When LiOsBr6 (space group R-3m) (at 1 GPa) is calculated with DFT-LDA, the density of states N(E) averaged over approximately EF ± 0.2 eV is 1.027 states/eV per atom, the spin polarization near the Fermi level is 9.59 % and the maximum local spin moment is 0.783 Bohr magnetons.
When CuSnH2F8 (space group P-1) is calculated with r2SCAN+rVV10, the E_hull is 69 meV atom⁻¹, the E_coh is 3.71 eV/atom, the crystal density is 4.17 g/cm^3 and the heat of formation with spin-orbit effects included is -2.096 eV/atom.